MgPSe2S (C2/m)
functional: HSE06+D3
unit-cell volume: 433.2 Å³
number of atoms in the cell: 20